Computed values

Task: estimate the DFT-PBEsol result for YAgSe2 in C2/m.
Answer: unit-cell volume (Z = 4) 396.9 Å³

Task: estimate the PET-OMAD-S (machine-learned potential) result for intermetallic Ti7Mo in P4/mmm.
Answer: unit cell volume (Z = 1) 129.7 Å³